First-principles data

Crystal & Symmetry & System & Method & Result \\
\hline
Tl(BF$_{4}$)F & No. 2 & - & DFT-r2SCAN & shortest B–F bond length 1.36 Å; shortest Tl–F bond length 1.99 Å \\
HfW4C5 & P63/mmc & - & DFT-r2SCAN & elastic shear modulus 265 GPa; E 641 GPa \\
Cd3Zn4Se7 & R3m & - & DFT-r2SCAN & lowest zone-centre optic mode frequency (negative when imaginary) 21.18 1/cm \\
LaAg$_{2}$Al$_{2}$ & No. 139 & +1% uniaxial strain along [110] & MACE-MPA-0 (machine-learned potential) & V/N 22 Å³ per atom \\